Simulation summary

hexagonal vanadium diboride; HSE06; volume of the conventional unit cell (3 atoms): 22.86 Å³; volume per atom: 7.620 Å³
V2C (space group Pbcn); vdW-DF3-opt2; conventional cell volume (Z = 4): 129.1 Å³
monoclinic Sr3BiO5 (space group Cc); r2SCAN; cell volume: 1232 Å³; number of formula units Z: 8; volume per atom: 17.11 Å³
orthorhombic Zn2(OH)3Cl (space group Pnma); r2SCAN+rVV10; volume of the unit cell (36 atoms): 388.1 Å³; volume per atom: 10.78 Å³
monoclinic ScInSi2O7 (space group C2); PBE; conventional cell volume (Z = 2): 267.3 Å³
triclinic In2Sn17 (space group P1); r2SCAN+rVV10; unit cell volume (19 atoms): 686.3 Å³
ilmenite-type zinc metatitanate; PBEsol; conventional cell volume (hexagonal axes, 30 atoms): 307.9 Å³
BaPdInSi2 (space group I4mm); r2SCAN; cell volume (10 atoms): 225.1 Å³
tetragonal WSi (space group P4/nmm); PET-MAD-S 1.6 (machine-learned potential); cell volume V: 55.71 Å³; number of formula units Z: 2; volume per atom: 13.93 Å³
V3Ru2Ga2 (space group R-3m); r2SCAN; cell volume (hexagonal axes): 284.6 Å³; number of atoms in the cell: 21
orthorhombic TaZrN2 (space group Pmc21); PET-OMAD-S (machine-learned potential); cell volume (Z = 2): 111.1 Å³; volume per atom: 13.89 Å³
rhombohedral RuCu3Al3 (space group R3m); r2SCAN; unit cell volume (hexagonal axes): 282.7 Å³; number of atoms in the cell: 21